Calculated properties

r2SCAN + SOC predicts that Cu2ZnSiTe2Se2 (Fmm2) (remark: The undoped crystal's own electrons and holes change the coefficient by 10 μV/K or more up to 10¹⁹ per cm³ at 600 K and up to 10¹⁹ at 900 K, and the second set's often at heavier doping and lower temperature too. Those values, of which some even have their sign reversed, hang on the gap, and on giving electrons and holes the same relaxation time. r2SCAN usually makes a gap too narrow. HSE06 gives these bands a gap of 0.85 eV) has an undoped electrical conductivity over relaxation time at room temperature of 0.0030 ×10¹⁸ per Ω m s, an undoped electrical conductivity over relaxation time at 600 K of 0.17 ×10¹⁸ per Ω m s and an undoped electrical conductivity over relaxation time at 900 K of 0.95 ×10¹⁸ per Ω m s. r2SCAN + SOC gives Bi$_2$MgBa$_2$ (Cmc2$_1$) (remark: The undoped crystal's own electrons and holes change the coefficient by 10 μV/K or more up to 10¹⁸ per cm³ at 600 K and up to 10¹⁹ at 900 K, and the second set's often at heavier doping and lower temperature too. Those values hang on the gap, and on giving electrons and holes the same relaxation time. r2SCAN usually makes a gap too narrow. HSE06 gives these bands a gap of 0.47 eV) a relaxation-time-normalized electrical conductivity of the undoped crystal parallel to the c axis at room temperature of 7.4e-05 ×10¹⁸ per Ω m s, a relaxation-time-normalized electrical conductivity of the undoped crystal parallel to the c axis at 600 K of 0.025 ×10¹⁸ per Ω m s and a relaxation-time-normalized electrical conductivity of the undoped crystal parallel to the c axis at 900 K of 0.23 ×10¹⁸ per Ω m s. HSE06 + SOC predicts that Bi$_6$GeSe$_{10}$ (R-3m) has an undoped electrical conductivity over relaxation time at room temperature of 0.018 ×10¹⁸ per Ω m s, an undoped electrical conductivity over relaxation time at 600 K of 0.28 ×10¹⁸ per Ω m s and an undoped electrical conductivity over relaxation time at 900 K of 1.0 ×10¹⁸ per Ω m s. r2SCAN + SOC gives CdMgGe$_2$P$_4$ (I-4) an undoped electrical conductivity over relaxation time at 900 K of 0.00026 ×10¹⁸ per Ω m s. HSE06 + SOC predicts that CdAsP (I212121) has an undoped electrical conductivity over relaxation time at 600 K of 8e-05 ×10¹⁸ per Ω m s and an undoped electrical conductivity over relaxation time at 900 K of 0.0067 ×10¹⁸ per Ω m s. r2SCAN + SOC gives ZnCu$_2$SiSe$_2$S$_2$ (Fmm2) a ratio of a-axis electrical conductivity to relaxation time at 900 K without doping of 0.0052 ×10¹⁸ per Ω m s, an intrinsic electrical conductivity in the b direction divided by the relaxation time at 900 K of 0.0042 ×10¹⁸ per Ω m s and a relaxation-time-normalized electrical conductivity of the undoped crystal parallel to the c axis at 900 K of 0.0035 ×10¹⁸ per Ω m s. HSE06 + SOC predicts that ZrBa$_2$Se$_2$S$_2$ (I4/mmm) has an undoped electrical conductivity over relaxation time at 600 K of 0.00039 ×10¹⁸ per Ω m s and an undoped electrical conductivity over relaxation time at 900 K of 0.021 ×10¹⁸ per Ω m s. HSE06 + SOC predicts that InZnAsTe (R3m) has an undoped electrical conductivity over relaxation time at 600 K of 0.0012 ×10¹⁸ per Ω m s and an undoped electrical conductivity over relaxation time at 900 K of 0.029 ×10¹⁸ per Ω m s. r2SCAN + SOC predicts that Ga$_2$CaBa$_2$P$_4$ (C2/m) (remark: The undoped crystal's own electrons and holes change the coefficient by 10 μV/K or more up to 10¹⁹ per cm³ at 600 K and up to 10²⁰ at 900 K, and the second set's often at heavier doping and lower temperature too. Those values, of which some even have their sign reversed, hang on the gap, and on giving electrons and holes the same relaxation time. r2SCAN usually makes a gap too narrow. HSE06 gives these bands a gap of 0.86 eV) has an undoped electrical conductivity over relaxation time at room temperature of 0.00031 ×10¹⁸ per Ω m s, an undoped electrical conductivity over relaxation time at 600 K of 0.11 ×10¹⁸ per Ω m s and an undoped electrical conductivity over relaxation time at 900 K of 0.93 ×10¹⁸ per Ω m s. r2SCAN + SOC gives ZnSrBaAs$_2$ (Cmc2$_1$) (remark: The undoped crystal's own electrons and holes change the coefficient by 10 μV/K or more up to 10¹⁸ per cm³ at 900 K, and the second set's often at heavier doping and lower temperature too. Those values hang on the gap, and on giving electrons and holes the same relaxation time. r2SCAN usually makes a gap too narrow. HSE06 gives these bands a gap of 1.08 eV) a ratio of a-axis electrical conductivity to relaxation time at 600 K without doping of 0.0023 ×10¹⁸ per Ω m s, a ratio of a-axis electrical conductivity to relaxation time at 900 K without doping of 0.067 ×10¹⁸ per Ω m s, an intrinsic electrical conductivity in the b direction divided by the relaxation time at 600 K of 0.00059 ×10¹⁸ per Ω m s, an intrinsic electrical conductivity in the b direction divided by the relaxation time at 900 K of 0.014 ×10¹⁸ per Ω m s, a relaxation-time-normalized electrical conductivity of the undoped crystal parallel to the c axis at 600 K of 0.0011 ×10¹⁸ per Ω m s and a relaxation-time-normalized electrical conductivity of the undoped crystal parallel to the c axis at 900 K of 0.030 ×10¹⁸ per Ω m s. HSE06 + SOC gives Ba$_2$GeTe$_2$Se$_2$ (P2$_1$/m) a σ/τ (undoped, best-conducting axis, 900 K) of 0.0014 ×10¹⁸ per Ω m s, an undoped σ/τ along the second-best conducting axis at 900 K of 0.0013 ×10¹⁸ per Ω m s and a smallest principal value of intrinsic σ/τ at 900 K of 0.00032 ×10¹⁸ per Ω m s. HSE06 + SOC predicts that ordered Mg$_{0.2}$Cd$_{0.8}$Te (I-4m2) has a ratio of a-axis electrical conductivity to relaxation time at 900 K without doping of 0.00026 ×10¹⁸ per Ω m s and a relaxation-time-normalized electrical conductivity of the undoped crystal parallel to the c axis at 900 K of 0.00023 ×10¹⁸ per Ω m s. HSE06 + SOC predicts that OsTe2 (Pnnm) has a ratio of a-axis electrical conductivity to relaxation time at 600 K without doping of 0.00020 ×10¹⁸ per Ω m s, a ratio of a-axis electrical conductivity to relaxation time at 900 K without doping of 0.012 ×10¹⁸ per Ω m s, an intrinsic electrical conductivity in the b direction divided by the relaxation time at 600 K of 0.00012 ×10¹⁸ per Ω m s, an intrinsic electrical conductivity in the b direction divided by the relaxation time at 900 K of 0.0071 ×10¹⁸ per Ω m s, a relaxation-time-normalized electrical conductivity of the undoped crystal parallel to the c axis at 600 K of 0.00018 ×10¹⁸ per Ω m s and a relaxation-time-normalized electrical conductivity of the undoped crystal parallel to the c axis at 900 K of 0.011 ×10¹⁸ per Ω m s. r2SCAN + SOC predicts that Cu$_2$BaSe$_2$ (I4/mmm) (remark: The undoped crystal's own electrons and holes change the coefficient by 10 μV/K or more up to 10¹⁸ per cm³ at 600 K and up to 10¹⁹ at 900 K, and the second set's often at heavier doping and lower temperature too. Those values, of which some even have their sign reversed, hang on the gap, and on giving electrons and holes the same relaxation time. r2SCAN usually makes a gap too narrow. HSE06 gives these bands a gap of 1.16 eV) has a ratio of a-axis electrical conductivity to relaxation time at room temperature without doping of 1.6e-05 ×10¹⁸ per Ω m s, a ratio of a-axis electrical conductivity to relaxation time at 600 K without doping of 0.027 ×10¹⁸ per Ω m s, a ratio of a-axis electrical conductivity to relaxation time at 900 K without doping of 0.41 ×10¹⁸ per Ω m s, a relaxation-time-normalized electrical conductivity of the undoped crystal parallel to the c axis at room temperature of 3.2e-06 ×10¹⁸ per Ω m s, a relaxation-time-normalized electrical conductivity of the undoped crystal parallel to the c axis at 600 K of 0.0038 ×10¹⁸ per Ω m s and a relaxation-time-normalized electrical conductivity of the undoped crystal parallel to the c axis at 900 K of 0.050 ×10¹⁸ per Ω m s. HSE06 + SOC predicts that GaAgTeS (Cc) has an undoped electrical conductivity over relaxation time at 900 K of 0.00021 ×10¹⁸ per Ω m s. HSE06 + SOC gives MgCd3Te4 (P-43m) an undoped electrical conductivity over relaxation time at 900 K of 0.00011 ×10¹⁸ per Ω m s.